GaSi2Se [P-3m1], temperature: 300 by r2SCAN+rVV10 → lattice thermal conductivity in r2SCAN with dispersion forces at 300 K in the best direction 36.2 W/(m K), mean lattice thermal conductivity with one isotope of each element at 300 K by the Boltzmann equation in r2SCAN 26.79 W/(m K), share of the heat-carrying phonons' scattering that is by four-phonon collisions at 300 K by the Boltzmann equation in r2SCAN 7.9 %, free path beyond which half of the heat is carried at 300 K by the Boltzmann equation in r2SCAN 147.7 nm, lattice thermal conductivity along a at 300 K by the Boltzmann equation in r2SCAN 36.23 W/(m K), lattice thermal conductivity along b at 300 K by the Boltzmann equation in r2SCAN 36.23 W/(m K)